Simulation summary

Q: What does PBEsol give for CdO [Fm-3m] ([001] axis strained uniaxially by -0.8%)?
A: The lowest zone-center optical phonon frequency (negative if imaginary) is 244.4 1/cm.

Task: estimate the r2SCAN result for SrCa2Ag2Sn2 [R-3m].
Answer: DOS at E_F with SOC 0.14 per eV per atom

Task: estimate the r²SCAN shifted to the HSE06 gap result for KCrOsO6 [P312].
Answer: calculated absorption edge offset above E_g 0.12 eV, absorption threshold for vertical transitions at α = 10 μm⁻¹ 1.69 eV, α at 589 nm (direct transitions only) 52 per μm and ideal solar conversion efficiency of a 0.5 micron thick PV cell without phonon-assisted absorption 29.1 %

Task: estimate the r²SCAN+U result for Cu6FeO8 [Fm-3m].
Answer: cell volume per atom 12 Å^3/atom

Task: estimate the HSE06 + spin-orbit coupling result for the InxGa1−xP (x = 0.25)/InxAl1−xP (x = 0.125) heterojunction on In0.25Ga0.75P(001).
Answer: conduction band discontinuity ΔE_c (positive if higher in In0.125Al0.875P) -0.496 eV, valence band discontinuity ΔE_v (positive if higher in In0.25Ga0.75P) 0.465 eV, calculated band gap of In0.25Ga0.75P 2.181 eV and calculated band gap of In0.125Al0.875P 2.149 eV

Q: What does r2SCAN give for Ag2ZnGaS4 [I-4]?
A: The elastic constant C11 is 87.1 GPa, the elastic constant C12 is 66.9 GPa, the elastic constant C13 is 60.5 GPa, the elastic constant C33 is 75.4 GPa, the elastic constant C44 is 24.0 GPa and the elastic constant C66 is 32.6 GPa.

Task: estimate the r2SCAN result for Pt2Cu2P [Ccc2].
Answer: avg. Bader vol. (Pt) 17.7 Å^3, avg. Bader vol. (Cu) 10.9 Å^3 and avg. Bader vol. (P) 11.9 Å^3

Task: estimate the r2SCAN result for K2AuInCl6 [P1].
Answer: r2SCAN E_g w/o SOC 3.24 eV